Q: What does HSE06 give for SrMg5P4 (P-3m1, No. 164)?
A: The magnetization M is 0.00 μ_B/atom.

Q: What does r2SCAN give for LaMgAl (P-62m, No. 189)?
A: The C11 is 82.2 GPa, the C12 is 25.5 GPa, the C13 is 34.3 GPa, the C33 is 89.8 GPa and the C44 is 49.9 GPa.